Computed values

Formula  Symmetry  Method  Remark  Result
L12 Ni3In  -  rSCAN  -  net moment 0.87 μB per formula unit
monoclinic NaInTe2O8  C2/m  DFT (r2SCAN)  -  net magnetic moment 0.00 μB/formula unit
cubic TaTiMn4  F-43m  DFT (PBEsol)  other calculations of this phase find no net moment  magnetic moment 1.94 μB per formula unit
orthorhombic Si2O3(OH)2·2H2O  Pna21  r2SCAN+rVV10  -  net magnetic moment 0.00 μB/formula unit
tetragonal TiCl2F  P42/mmc  HSE06+D3  -  magnetic moment 0.00 μB/formula unit
monoclinic Sb2TeSe3  P21/m  r2SCAN+rVV10  -  net moment 0.00 μB per formula unit
trigonal Ti2WC3  P-3m1  DFT (PBE)  -  net magnetic moment 0.00 μB/formula unit
SrAgCrF6  P21/c  r2SCAN+U  -  magnetic moment per formula unit 3.00 μB
cubic Cu7Cd6  I-43m  DFT (r2SCAN)  -  total spin moment 0.00 μB per formula unit
monoclinic Eu(BF4)2  C2/m  DFT (r2SCAN)  -  magnetic moment per formula unit 7.00 μB
tetragonal K2CdFeF6  P4/mmm  PBE+U  -  magnetic moment 0.00 μB/formula unit
VPdGa  F-43m  DFT (r2SCAN)  -  net moment 0.00 μB/formula unit
hexagonal Lu5Si3  P63/mcm  DFT (r2SCAN)  -  magnetic moment per formula unit 0.00 μB
tetragonal Fe2KSe2  I4/mmm  DFT (PBEsol)  other calculations of this phase find no net moment  total spin moment per formula unit 5.78 μB
cubic ErAl2  Fd-3m  DFT (PBEsol)  other calculations of this phase find no net moment  magnetic moment 2.50 μB/formula unit
TlRhO3  Pnma  DFT (r2SCAN)  -  total spin moment 0.00 μB per formula unit
monoclinic KNa2Nb2O2(PO4)3  C2/c  DFT (r2SCAN)  -  net moment per formula unit 0.00 μB
C36H42Cr  C2  r2SCAN+rVV10  -  net moment 2.00 μB per formula unit
tetragonal RbSn2Br5  I4/mcm  r2SCAN+rVV10  -  total spin moment 0.00 μB per formula unit
monoclinic CoAgGe  P21/c  DFT (r2SCAN)  -  total magnetic moment 0.00 μB/formula unit
hexagonal CoCu  P63/mmc  AM05  another spin order may be lower  net magnetic moment 1.52 μB/formula unit
orthorhombic H2MnFeO4  Pmc21  WC  another spin order may be lower  total spin moment 1.00 μB per formula unit
trigonal Cr3TeBr6F  P3m1  r2SCAN+rVV10  -  magnetic moment 9.00 μB per formula unit
cubic PdGe  P213  DFT (r2SCAN)  -  total magnetic moment 0.00 μB/formula unit